DFT results

- Mg2PbSiP4 (I-4): B3LYP unit cell volume 387.0 Å³, number of atoms in the cell 16
- Cd2PbO4 (C2/m): MACE-MPA-0+D3(BJ) (machine-learned potential) unit cell volume (14 atoms) 200.6 Å³
- copper orthoborate (I-4): r²SCAN+U+rVV10 unit cell volume (44 atoms) 457.6 Å³
- PdAu2Sn4 (R-3m): r2SCAN unit cell volume (hexagonal axes, 21 atoms) 483.8 Å³
- SrLa2Co3O9 (C2/c): r²SCAN+U unit cell volume (Z = 4) 703.2 Å³
- KCr2F12 (P-1): r²SCAN+U+rVV10 unit cell volume (Z = 1) 189.8 Å³
- BaLa2ZnO5 (I4/mcm): HSE06+D3 unit cell volume (Z = 4) 531.7 Å³
- MgPdZn2 (Fm-3m): r2SCAN unit cell volume 238.2 Å³, number of formula units Z 4
- BaAg2GeS4 (I-42m): r²SCAN+rVV10 unit cell volume (16 atoms) 371.4 Å³, volume per atom 23.21 Å³
- Hf2ZrNbO8 (Amm2): PBEsol unit cell volume 258.8 Å³, number of atoms in the cell 24, volume per atom 10.78 Å³
- calcium tantalum oxynitride (I4/mcm): r2SCAN unit cell volume (Z = 4) 242.8 Å³
- Ti5Pd2 (I4/mmm): r2SCAN unit cell volume 229.2 Å³, number of formula units Z 2